DFT results

At the DFT-HSE06 level, hexagonal Mo₄ZnSiC₂ [P-6m2, No. 187] (remark: doubtful: the average over energy may be far from the value at the Fermi level itself, and can even change the other way) shows a density of states within about 0.2 eV of the Fermi level of 0.368 states/eV per atom.
According to r²SCAN+rVV10 shifted to the HSE06 gap, triclinic (XeF₂)(N₂O₄) [P-1, No. 2] has a refractive index at long wavelengths of 1.74, an electronic permittivity of 3.03, a refractive index at 589 nm of 1.78, a birefringence at long wavelengths of 0.241, a birefringence at 589 nm of 0.256 and a Abbe number of 26.
At the DFT-r2SCAN level, monoclinic NaV₂AsO₈ [C2/m, No. 12] shows a hole mass (along b) of 1.4 m_e, a hole mass (at 20° from [101]) of 1.7 m_e and a hole mass (at 8° from [10−1]) of 33 m_e.
According to DFT-r2SCAN, Au7In2SnSb2 [C2/m] has a permittivity at 633 nm (ε1) of -18 and a permittivity at 633 nm (ε2) of 23.
At the DFT-r2SCAN level, hexagonal CeCuSn [P6₃/mmc, No. 194] shows a nearest neighbours (Cu–Sn) of 2.62 Å and a nearest neighbours (Ce–Cu) of 3.33 Å.
According to r²SCAN+rVV10 with HSE06 band edges, a Li_{Sr} center in monoclinic Rb₂SrThS₄ [P2/m, No. 10] has a zero phonon line (electron capture at charge 0) of 2.22 eV, a relaxation energy (electron capture at charge 0) of 0.68 eV, a mean phonon energy (electron capture at charge 0) of 24 meV, a lower bound on the Huang Rhys factor (electron capture at charge 0) of 27.9, a classical barrier to nonradiative capture (electron capture at charge 0) of 0.87 eV and an emission peak if radiative (electron capture at charge 0) of 1.54 eV.
According to Stillinger-Weber (force field), Cd2Hg2SSe3 [Amm2] has a volume of 27.1 Å³/atom.
According to DFT-r2SCAN, Cm2SnS5 [Pbam] has a distance to the next valence band of its spin of 0.13 eV.
According to DFT-r2SCAN, rhombohedral CuRhF₆ [R-3, No. 148] has a highest phonon frequency of 643 cm-1, a highest longitudinal phonon frequency at gamma of 643 cm-1, a mean phonon frequency of 308 cm-1, a Debye temperature of the mean phonon frequency of 591 K, a widest phonon gap of 28 cm-1 and a zero point energy of 57.3 meV/atom.
According to DFT-r2SCAN, tetragonal Nb₂Pt₉Zn [P4/mmm, No. 123] has a field gradient Vzz (Nb) of 1.01 ×10²¹ V/m², a field gradient's asymmetry (Nb) of 0.00, a quadrupole coupling size (Nb) of 7.81 MHz, a highest NQR line (Nb) of 1.30 MHz, a field gradient Vzz (Zn) of 1.15 ×10²¹ V/m² and a field gradient's asymmetry (Zn) of 0.00.
According to DFT-HSE06, trigonal RbNiAsF₆ [P3, No. 143] (on the lattice of RbNiSbF6) has a net moment of 0.22 μB/atom.
According to r²SCAN+rVV10 and r²SCAN, UO2(SeO3) [P21/m] has a strongest Raman line of 809 cm-1, a strongest Raman line percent of area of 38, a strongest Raman line efficiency of 900 ×10⁻⁹ per cm per sr, a total Raman efficiency of 2400 ×10⁻⁹ per cm per sr and a mean electronic permittivity of 3.90.
At the DFT-HSE06 level, rhombohedral Ba₂SSe [R-3m, No. 166] (-2.4% uniaxial strain along [0001]) shows a calculated band gap of 2.93 eV.
According to DFT-r2SCAN, tetragonal Mg₅Rh₄Ir [P4/mmm, No. 123] has a volume of 14.8 Å³/atom.
According to r²SCAN+D4, hexagonal CsCaCO₃F [P-6m2, No. 187] (remark: doubtful) has a hole mass (harmonic mean over directions) of 1.708 m_e.
According to DFT-r2SCAN, monoclinic Ag₂PbSnF₈ [P2/m, No. 10] has an energy above hull of 42 meV/atom, a cohesive energy of 3.72 eV/atom, a density of 6.29 g/cm³ and a formation energy with spin-orbit coupling of -2.111 eV/atom.
At the DFT-r2SCAN level, cubic NaEuIrH₆ [F-43m, No. 216] shows an electron density of states mass of 0.80 m_e, an effective density of conduction states at 300 K of 1.8e+19 per cm³, a distance to the next conduction band of its spin of 2.26 eV, a distance to the conduction bottom of the other spin of 0.12 eV and a distance to the next valence band of its spin of 0.00 eV.
According to HISS, the (110) surface of tetragonal Pt₂Cu₃ [P4₂/m, No. 84] (8.2 Å film) (remark: doubtful: it includes the strain energy of another functional's geometry) has a surface energy of 1.89 J/m2.
At the HSE06+BSE level, C2H6Zn [P21/c] (at 8 GPa) shows a binding energy of the lowest direct exciton of 0.724 eV and a refractive index at 589 nm with excitons of 2.128.
At the DFT-HSE06 level, rhombohedral La₃BiS₆ [R-3, No. 148] shows a calculated least direct gap of 3.21 eV, a calculated band gap with spin-orbit coupling of 2.33 eV and a calculated least direct gap with spin-orbit coupling of 2.50 eV.
At the r²SCAN+U level, tetragonal TiVO₄ [I4₁md, No. 109] (remark: has imaginary modes; without LO-TO splitting) shows a top optical phonon of 819 cm-1.
At the r²SCAN+rVV10 level, InSe (0001) (P6₃/mmc) deposited on orthorhombic SrY₂O₄ (001) shows a work of separation of 0.39 J/m², a shortest distance across of 2.95 Å and an interface dipole of -0.03 eV.
At the r²SCAN+U level, triclinic Tl₂Mn(H₂P₂O₇)₂·2H₂O [P-1, No. 2] shows a Curie Weiss temperature of -0.28 K.
At the DFT-r2SCAN level, the (100) surface of cubic BiP₇ [P2₁3, No. 198] shows a surface ionization energy of 5.50 eV.
According to DD-RSH-CAM, a Li_{Zn} center in cubic Mg₃ZnS₄ [P-43m, No. 215] (remark: further charges may be stable) has a transition level above valence band (+1/-1) of 1.30 eV and a transition level below conduction band (+1/-1) of 3.80 eV.
At the r²SCAN+rVV10 level, triclinic C₇H₁₁NO₈Sr [P-1, No. 2] shows a hole mass (at 18° from a) of 5.5 m_e, a hole mass (at 15° from [1−10]) of 16 m_e and a hole mass (at 12° from the normal to the ab plane) of 27 m_e.
At the DFT-r2SCAN level, monoclinic Ga₈O₅(BO₄)(BO₃)₃ [Cm, No. 8] shows a bulk modulus of 145 GPa.
According to r²SCAN+U and HSE06, monoclinic Y₂NiF₈ [C2/m, No. 12] has a static permittivity of 7.9.
At the r²SCAN+SOC level, a Mg_{Sc} center in tetragonal ScRhPt₂ [P4/mmm, No. 123] (1 in 8) shows a density of states within about 0.4 eV of the Fermi level of 0.759 states/eV per atom.
According to DFT-r2SCAN, a Vac_{C}⁰ center in Zr₂InC MAX phase (C-rich) has a defect formation energy of 3.59 eV.
At the r²SCAN with spin–orbit coupling level, holes in CsMo3Se3 [P63/m] (remark: The undoped crystal's own electrons and holes change the coefficient by 10 μV/K or more up to 10²⁰ per cm³ at 300 K, up to 10²⁰ at 600 K and up to 10²⁰ at 900 K, and the second set's often at heavier doping and lower temperature too. Those values, of which some even have their sign reversed, hang on the gap, and on giving electrons and holes the same relaxation time. r2SCAN usually makes a gap too narrow. HSE06 gives these bands a gap of 0.02 eV) shows a Seebeck coefficient at 300 K (doping 1e+18 per cm³) of -1 μV/K and a Seebeck coefficient at 300 K (doping 1e+19 per cm³) of 4 μV/K.
According to r²SCAN+rVV10, the (100) surface of cubic Bi₂Nb₃Te₅ [I-43m, No. 217] has a surface energy of 1.15 J/m2.